Simulation summary

- ordered TiPdGe0.5Si0.5 [R3m, #160], biaxially strained by +2.4% in the (0001) plane: r²SCAN lowest optical phonon at the zone centre (negative if imaginary) 60.36 cm⁻¹
- ordered Ta0.5Nb0.5VO5 [Amm2, #38]: r²SCAN lowest optical phonon at the zone centre (negative if imaginary) -81.81 cm⁻¹, mean electronic relative permittivity 4.858, long-wavelength refractive index (mean over directions) 2.204
- BiAuOTe [Cmme, #67], pressure: 1.5 GPa: PET-MAD-S 1.6 (machine-learned potential) lowest optical phonon at the zone centre (negative if imaginary) 20.99 cm⁻¹
- intermetallic Pd2Cd5Au [Cmmm, #65]: r²SCAN lowest optical phonon at the zone centre (negative if imaginary) 29.44 cm⁻¹
- intermetallic Ca3Zn [Pm-3m, #221]: GGA-PBEsol lowest optical phonon at the zone centre (negative if imaginary) 55.87 cm⁻¹
- FeCu4Si2S7 [C2, #5]: MACE-MPA-0 (machine-learned potential) (remark: not the ground state) lowest optical phonon at the zone centre (negative if imaginary) 65.96 cm⁻¹
- Pb3Ge3Si2 [Pmm2, #25]: PET-OMat-S (machine-learned potential) lowest optical phonon at the zone centre (negative if imaginary) 14.05 cm⁻¹
- ScNi2Si2 [I4/mmm]: SevenNet-l3i5 (machine-learned potential) lowest optical phonon at the zone centre (negative if imaginary) 135.3 cm⁻¹